Simulation summary

Formula	Symmetry	Functional	Calculated onset above band gap [eV]	Onset of direct absorption at 10 per μm [eV]	Direct absorption at 589 nm [per μm]	Efficiency of an ideal solar cell 0.5 μm thick by direct absorption [%]
PdSnS4	P2/m	r2SCAN+rVV10 shifted to the HSE06 gap	0.57	1.71	30	16.3
C16H16N6	P2_1/c	r2SCAN+rVV10 shifted to the HSE06 gap	0.48	2.50	5.2	14.9
CuInI4	I-4	r2SCAN+rVV10 shifted to the HSE06 gap	0.04	2.87	0.00	13.2
Sn2GeSe3	P3m1	r2SCAN shifted to the HSE06 gap + spin-orbit coupling	0.01	0.80	71	2.2